Computed values

CaBi6V4O20 (P-1, triclinic), Co_{V}, Wyck. 2i, x/a = 0.34, y/b = 0.38, z/c = 0.25 by HSE06 hybrid DFT => ε(3−/2−) − Ev 3.03 eV, Ec − ε(3−/2−) 0.95 eV, ε(4−/3−) − Ev 3.67 eV, Ec − ε(4−/3−) 0.31 eV
Ga4GeSb2Te (I-42m, tetragonal), Zn_{Ga} by r2SCAN, against HSE06's band edges => distance of the deepest charge transition level from the closer band edge 0.05 eV, dopant acceptor ionisation energy from the valence-band edge 0.05 eV
In3CrO6 (R-3, rhombohedral) by r2SCAN+U shifted to the HSE06 gap => direct-transition absorption onset at α = 1 × 10⁴ cm⁻¹ 4.04 eV, calculated energy difference ΔE (absorption onset minus band gap) 1.04 eV, direct-transition absorption onset at α = 10 × 10⁴ cm⁻¹ 4.66 eV, direct optical absorption coefficient α at λ = 589 nm 0.00 per μm, ideal solar cell efficiency for a 0.5 μm thick absorber with direct absorption only 0.6 %
SbAs5S3Se6 (Cm, monoclinic), -3% strain applied along the [100] axis by HSEsol => calculated VBM–CBM gap 0.85 eV